Simulation summary

Crystal & Symmetry & Case & Theory & Result \\
\hline
Ba2 O6 Os1 Rb1 & #14 & - & r²SCAN & O 2p PDOS per atom integrated over occupied states 5.0; occupied O 2p band centre relative to E$_F$ -3.39 eV \\
CaNi2RuGa4 & R-3m & - & r²SCAN & L* (CIELAB colour) 78; redness (a*) 2; CIELAB yellow-blue coordinate b* 8; CIELAB chroma C* 8 \\
C1 Fe2 P1 Zr1 & #63 & - & r²SCAN & electric field gradient V$_{zz}$ at Zr 10.9 ×10²¹ V/m²; electric field gradient asymmetry η at the zirconium nucleus 0.16; absolute value of eQV_zz/h at the zirconium nucleus 46.4 MHz; Zr NQR frequency ν$_{NQR}$ (highest line) 13.9 MHz; electric field gradient V$_{zz}$ at Fe 1.67 ×10²¹ V/m²; electric field gradient asymmetry η at the iron nucleus 0.90 \\
Fe2 Mn1 & #63 & - & PBEsol+DMFT & max. long-lived d moment (PM state) 0.300 Bohr magnetons; instantaneous d-shell moment (maximum over sites) 2.057 Bohr magnetons; quasiparticle mass renormalization 1.498 \\
ZnHg4SSeTe3 & Cm & - & HISS & calculated E$_{gap}$ 0.31 eV \\
Ag2 La3 Pd6 & #229 & - & r²SCAN & E$_f$ -0.68 eV per atom \\
Pt3 Rh1 Ti1 & #12 & - & r²SCAN & worst-axis resistivity scaling figure of merit ρ$_0$ × λ 17.9 ×10⁻¹⁶ Ω m² \\
HfTi2V6Mn3 & Immm & -1.2% biaxial strain in the (001) plane & PBEsol & lowest optical-branch frequency at the BZ center (negative for an imaginary mode) 133.2 cm^-1 \\
PbCuP2O7 & P21/c & - & r²SCAN & electron DOS mass m$_{de}$ 18 m_0; N$_C$ (300 K) 1.9e+21 per cm³; CB1–CB2 separation within the CBM spin channel 0.03 eV; effective mass of a hole (m*$_h$) 9.0 m_0; valence-band density-of-states effective mass 9.2 m_0; effective valence band density of states (300 K) 7e+20 per cm³ \\
tetragonal TiAl$_3$(101)/α-Zn$_2$SiO$_4$(11$\bar{2}$0) junction & - & - & r2SCAN+rVV10 & smallest cross-interface atomic separation 1.81 angstrom; dipole-induced potential shift at the interface -1.37 eV \\
Sc3RuGa3Si2 & P-62m & - & r²SCAN & worst-axis resistivity scaling figure of merit ρ$_0$ × λ 40.4 ×10⁻¹⁶ Ω m² \\
B1 La3 N2 O3 & #62 & N$_{\mathrm{O}}$, Wyckoff position 4c at (0.4, 0.25, 0.42) & HSE06 & transition level ε(-/0) measured from the VBM 0.68 eV; transition level ε(-/0) measured down from the CBM 1.47 eV \\